First-principles data

Fe2VSe4 [C2/m, monoclinic]
functional: HSE06
conduction-band effective mass along the lightest axis: 0.20 m_e
maximum electron effective mass m*e,max over all directions: 8.4 m_e
me* (DOS): 0.96 m_e
effective DOS Nc (T = 300 K): 2.4e+19 per cm³
mh*: 0.23 m_e
hole effective mass along the lightest direction: 0.12 m_e

InSb2Se [C2/m, monoclinic]
functional: HSE06+SOC
conduction-band effective mass along the lightest axis: 0.14 m_e
maximum electron effective mass m*e,max over all directions: 0.74 m_e
me* (DOS): 0.34 m_e
effective DOS Nc (T = 300 K): 4.9e+18 per cm³
mh*: 0.32 m_e
hole effective mass along the lightest direction: 0.13 m_e